Calculated properties

Task: estimate the r²SCAN result for a VSi₂/GaP(100) stack.
Answer: energy per unit interface area 1.69 J/m^2

Q: What does r²SCAN give for a MoSi₂/Ga₂AsP(110) stack?
A: The energy per unit interface area is 1.90 J/m^2.

Q: What does r²SCAN give for a ScNi/InGaP₂(001) stack?
A: The energy per unit interface area is -1.20 J/m^2.

Q: What does r²SCAN give for ZrNi on AlGaN2(000-1)?
A: The energy per unit interface area is -0.33 J/m^2.

Q: What does r²SCAN give for a WC/AlAs(110) stack?
A: The energy per unit interface area is 2.57 J/m^2.

Task: estimate the r²SCAN result for a V₃Si/GaAs(100) stack.
Answer: energy per unit interface area 0.602 J/m^2

Task: estimate the r²SCAN result for a Sr/GaN(0001̄) stack.
Answer: energy per unit interface area 0.39 J/m^2

Q: What does r²SCAN give for a Cr₃Si/Si(111) stack, with P segregation?
A: The energy per unit interface area is 1.23 J/m^2.

Task: estimate the r²SCAN result for ReO3 on 4H-SiC(000-1).
Answer: energy per unit interface area -5.21 J/m^2

Q: What does r²SCAN give for a WRh₃/c-BN(001) stack?
A: The energy per unit interface area is 4.52 J/m^2.

Q: What does r²SCAN give for a LaSi/Ge(110) stack?
A: The energy per unit interface area is -0.89 J/m^2.

Task: estimate the r²SCAN result for AuIn2 on SiGe(001).
Answer: energy per unit interface area 0.76 J/m^2

Task: estimate the r²SCAN result for an IrO₂/AlN(0001̄) stack.
Answer: energy per unit interface area -3.58 J/m^2

Task: estimate the r²SCAN result for a Zr₅Te₄/diamond(100) stack.
Answer: energy per unit interface area 2.79 J/m^2

Task: estimate the r²SCAN result for an YGa₆/InAs(100) stack.
Answer: energy per unit interface area 0.06 J/m^2

Task: estimate the r²SCAN result for Ti5Si3 on CdZnTe2(110).
Answer: energy per unit interface area 1.01 J/m^2